Calculated properties

r2SCAN run on Ba2LaRh in R3m finished: plasma energy = 1.80 eV, Fermi-surface rms average of vF = 3.30 ×10⁵ m/s, minimum unscreened plasma frequency = 1.75 eV, maximum plasma frequency = 1.83 eV
r2SCAN run on ZnCu2RuY4 in R-3m finished: plasma energy = 4.30 eV, Fermi-surface rms average of vF = 4.89 ×10⁵ m/s, interconnect figure of merit ρλ = 13.5 ×10⁻¹⁶ Ω m², minimum unscreened plasma frequency = 4.25 eV, maximum plasma frequency = 4.33 eV, best-axis ρλ = 13.3 ×10⁻¹⁶ Ω m²
r2SCAN run on CuRhZr2 in Amm2 finished: plasma energy = 3.38 eV, Fermi-surface rms average of vF = 3.05 ×10⁵ m/s, interconnect figure of merit ρλ = 14.6 ×10⁻¹⁶ Ω m², minimum unscreened plasma frequency = 3.13 eV, maximum plasma frequency = 3.54 eV, best-axis ρλ = 12.8 ×10⁻¹⁶ Ω m²
r2SCAN run on MoV8 in I4/mmm finished: plasma energy = 4.44 eV, Fermi-surface rms average of vF = 2.79 ×10⁵ m/s, interconnect figure of merit ρλ = 7.58 ×10⁻¹⁶ Ω m², minimum unscreened plasma frequency = 3.71 eV, maximum plasma frequency = 5.61 eV, best-axis ρλ = 4.69 ×10⁻¹⁶ Ω m²
r2SCAN run on FeB-type NiY finished: plasma energy = 3.54 eV, Fermi-surface rms average of vF = 3.73 ×10⁵ m/s, interconnect figure of merit ρλ = 15.6 ×10⁻¹⁶ Ω m², minimum unscreened plasma frequency = 2.72 eV, maximum plasma frequency = 3.95 eV, best-axis ρλ = 12.4 ×10⁻¹⁶ Ω m²
r2SCAN run on PtDyGe2 in Immm finished: plasma energy = 3.43 eV, Fermi-surface rms average of vF = 5.66 ×10⁵ m/s, interconnect figure of merit ρλ = 25.7 ×10⁻¹⁶ Ω m², minimum unscreened plasma frequency = 2.43 eV, maximum plasma frequency = 4.17 eV, best-axis ρλ = 18.5 ×10⁻¹⁶ Ω m²
r2SCAN run on Ga2RuV5 in P-4m2 finished: plasma energy = 2.76 eV, Fermi-surface rms average of vF = 1.87 ×10⁵ m/s, interconnect figure of merit ρλ = 13.5 ×10⁻¹⁶ Ω m², minimum unscreened plasma frequency = 2.06 eV, maximum plasma frequency = 3.05 eV, best-axis ρλ = 11.7 ×10⁻¹⁶ Ω m²
r2SCAN run on TiNb2Pd in P4mm finished: plasma energy = 4.41 eV, Fermi-surface rms average of vF = 3.99 ×10⁵ m/s, interconnect figure of merit ρλ = 10.8 ×10⁻¹⁶ Ω m², minimum unscreened plasma frequency = 3.37 eV, maximum plasma frequency = 4.85 eV, best-axis ρλ = 9.11 ×10⁻¹⁶ Ω m²
r2SCAN+rVV10 run on BiPtLa3 in Cmcm finished: plasma energy = 2.44 eV, Fermi-surface rms average of vF = 2.80 ×10⁵ m/s, interconnect figure of merit ρλ = 24.9 ×10⁻¹⁶ Ω m², minimum unscreened plasma frequency = 2.13 eV, maximum plasma frequency = 2.91 eV, best-axis ρλ = 18.2 ×10⁻¹⁶ Ω m²
r2SCAN run on IrZrSc2 in Cmcm finished: plasma energy = 2.89 eV, Fermi-surface rms average of vF = 2.83 ×10⁵ m/s, interconnect figure of merit ρλ = 17.5 ×10⁻¹⁶ Ω m², minimum unscreened plasma frequency = 1.83 eV, maximum plasma frequency = 4.02 eV, best-axis ρλ = 9.32 ×10⁻¹⁶ Ω m²
r2SCAN+rVV10 run on Lu2EuPo4 in P2/m finished: plasma energy = 0.32 eV, Fermi-surface rms average of vF = 1.99 ×10⁵ m/s, minimum unscreened plasma frequency = 0.14 eV, maximum plasma frequency = 0.39 eV, best-axis ρλ = 910 ×10⁻¹⁶ Ω m², transport spin polarisation = 100 %
r2SCAN run on Sn3AlPd4Sr2 in P-4m2 finished: plasma energy = 4.85 eV, Fermi-surface rms average of vF = 6.26 ×10⁵ m/s, interconnect figure of merit ρλ = 13.5 ×10⁻¹⁶ Ω m², minimum unscreened plasma frequency = 3.90 eV, maximum plasma frequency = 5.26 eV, best-axis ρλ = 11.1 ×10⁻¹⁶ Ω m²
r2SCAN run on Pt3Pr3Sb4 in I-43d finished: plasma energy = 1.44 eV, Fermi-surface rms average of vF = 1.71 ×10⁵ m/s, interconnect figure of merit ρλ = 46.1 ×10⁻¹⁶ Ω m²
r2SCAN run on GaOsThY in Amm2 finished: plasma energy = 3.70 eV, Fermi-surface rms average of vF = 4.00 ×10⁵ m/s, interconnect figure of merit ρλ = 15.8 ×10⁻¹⁶ Ω m², minimum unscreened plasma frequency = 2.79 eV, maximum plasma frequency = 4.31 eV, best-axis ρλ = 11.8 ×10⁻¹⁶ Ω m²
r2SCAN run on Ir2MnMg in P4/mmm finished: plasma energy = 3.47 eV, Fermi-surface rms average of vF = 3.18 ×10⁵ m/s, interconnect figure of merit ρλ = 16.2 ×10⁻¹⁶ Ω m², minimum unscreened plasma frequency = 3.03 eV, maximum plasma frequency = 3.68 eV, best-axis ρλ = 15.8 ×10⁻¹⁶ Ω m²
r2SCAN run on PtIrCrV in Pmmm finished: plasma energy = 5.28 eV, Fermi-surface rms average of vF = 4.39 ×10⁵ m/s, interconnect figure of merit ρλ = 9.10 ×10⁻¹⁶ Ω m², minimum unscreened plasma frequency = 4.82 eV, maximum plasma frequency = 6.08 eV, best-axis ρλ = 6.98 ×10⁻¹⁶ Ω m²
r2SCAN run on Zn4Pt2Ca in P4_2/mnm finished: plasma energy = 5.88 eV, Fermi-surface rms average of vF = 9.04 ×10⁵ m/s, interconnect figure of merit ρλ = 13.4 ×10⁻¹⁶ Ω m², minimum unscreened plasma frequency = 5.30 eV, maximum plasma frequency = 6.90 eV, best-axis ρλ = 9.73 ×10⁻¹⁶ Ω m²
r2SCAN+rVV10 run on AuAgBa4I2 in P2/m finished: plasma energy = 1.07 eV, Fermi-surface rms average of vF = 3.22 ×10⁵ m/s, interconnect figure of merit ρλ = 145 ×10⁻¹⁶ Ω m², minimum unscreened plasma frequency = 0.51 eV, maximum plasma frequency = 1.27 eV, best-axis ρλ = 105 ×10⁻¹⁶ Ω m²
r2SCAN run on Cu5ZnAl2 in I41/amd finished: plasma energy = 8.34 eV, Fermi-surface rms average of vF = 12.2 ×10⁵ m/s, interconnect figure of merit ρλ = 8.78 ×10⁻¹⁶ Ω m², minimum unscreened plasma frequency = 8.23 eV, maximum plasma frequency = 8.40 eV, best-axis ρλ = 8.65 ×10⁻¹⁶ Ω m²
r2SCAN run on Bi3Au8Sr in R3m finished: plasma energy = 2.43 eV, Fermi-surface rms average of vF = 4.28 ×10⁵ m/s, interconnect figure of merit ρλ = 38.6 ×10⁻¹⁶ Ω m², minimum unscreened plasma frequency = 2.34 eV, maximum plasma frequency = 2.59 eV, best-axis ρλ = 38.2 ×10⁻¹⁶ Ω m²
r2SCAN run on AlAu3Ag in P2_1/c finished: plasma energy = 4.84 eV, Fermi-surface rms average of vF = 7.57 ×10⁵ m/s, interconnect figure of merit ρλ = 17.0 ×10⁻¹⁶ Ω m², minimum unscreened plasma frequency = 4.60 eV, maximum plasma frequency = 4.99 eV, best-axis ρλ = 15.8 ×10⁻¹⁶ Ω m²
r2SCAN run on Zn4CrSe5 in Cm finished: plasma energy = 1.13 eV, Fermi-surface rms average of vF = 2.03 ×10⁵ m/s, interconnect figure of merit ρλ = 85.7 ×10⁻¹⁶ Ω m², minimum unscreened plasma frequency = 0.62 eV, maximum plasma frequency = 1.66 eV, best-axis ρλ = 43.6 ×10⁻¹⁶ Ω m²
r2SCAN+rVV10 run on NbHf2Te2 in I4/mmm finished: plasma energy = 3.53 eV, Fermi-surface rms average of vF = 5.07 ×10⁵ m/s, interconnect figure of merit ρλ = 21.1 ×10⁻¹⁶ Ω m², minimum unscreened plasma frequency = 1.98 eV, maximum plasma frequency = 4.09 eV, best-axis ρλ = 16.0 ×10⁻¹⁶ Ω m²
r2SCAN run on La6PtAu5 in Immm finished: plasma energy = 4.31 eV, Fermi-surface rms average of vF = 4.92 ×10⁵ m/s, interconnect figure of merit ρλ = 14.1 ×10⁻¹⁶ Ω m², minimum unscreened plasma frequency = 3.98 eV, maximum plasma frequency = 4.52 eV, best-axis ρλ = 13.3 ×10⁻¹⁶ Ω m²
r2SCAN run on Ag5ZnAl6 in C2/m finished: plasma energy = 7.18 eV, Fermi-surface rms average of vF = 10.2 ×10⁵ m/s, interconnect figure of merit ρλ = 10.3 ×10⁻¹⁶ Ω m², minimum unscreened plasma frequency = 6.13 eV, maximum plasma frequency = 7.84 eV, best-axis ρλ = 8.56 ×10⁻¹⁶ Ω m²
r2SCAN run on AgCa2Si3 in Fmmm finished: plasma energy = 1.92 eV, Fermi-surface rms average of vF = 4.91 ×10⁵ m/s, interconnect figure of merit ρλ = 67.0 ×10⁻¹⁶ Ω m², minimum unscreened plasma frequency = 1.59 eV, maximum plasma frequency = 2.36 eV, best-axis ρλ = 46.6 ×10⁻¹⁶ Ω m²
r2SCAN run on InPdCa in Pnma finished: plasma energy = 4.31 eV, Fermi-surface rms average of vF = 6.05 ×10⁵ m/s, interconnect figure of merit ρλ = 17.0 ×10⁻¹⁶ Ω m², minimum unscreened plasma frequency = 3.67 eV, maximum plasma frequency = 5.15 eV, best-axis ρλ = 11.7 ×10⁻¹⁶ Ω m²
r2SCAN run on OsRuCa2O6 in P2_1/m finished: plasma energy = 1.74 eV, Fermi-surface rms average of vF = 3.58 ×10⁵ m/s, interconnect figure of merit ρλ = 63.1 ×10⁻¹⁶ Ω m², minimum unscreened plasma frequency = 0.77 eV, maximum plasma frequency = 2.75 eV, best-axis ρλ = 26.6 ×10⁻¹⁶ Ω m²
r2SCAN run on Au5La in F-43m finished: plasma energy = 3.52 eV, Fermi-surface rms average of vF = 4.48 ×10⁵ m/s, interconnect figure of merit ρλ = 19.8 ×10⁻¹⁶ Ω m²
r2SCAN run on Pd8As2Se in C2/m finished: plasma energy = 3.69 eV, Fermi-surface rms average of vF = 3.88 ×10⁵ m/s, interconnect figure of merit ρλ = 15.7 ×10⁻¹⁶ Ω m², minimum unscreened plasma frequency = 3.01 eV, maximum plasma frequency = 4.19 eV, best-axis ρλ = 12.2 ×10⁻¹⁶ Ω m²
r2SCAN run on FeMnY2Si2 in P-4m2 finished: plasma energy = 1.79 eV, Fermi-surface rms average of vF = 1.98 ×10⁵ m/s, interconnect figure of merit ρλ = 33.2 ×10⁻¹⁶ Ω m², minimum unscreened plasma frequency = 1.76 eV, maximum plasma frequency = 1.86 eV, best-axis ρλ = 31.8 ×10⁻¹⁶ Ω m²
r2SCAN run on Cu2PtLa in R3m finished: plasma energy = 3.93 eV, Fermi-surface rms average of vF = 5.59 ×10⁵ m/s, interconnect figure of merit ρλ = 18.8 ×10⁻¹⁶ Ω m², minimum unscreened plasma frequency = 2.55 eV, maximum plasma frequency = 4.47 eV, best-axis ρλ = 15.1 ×10⁻¹⁶ Ω m²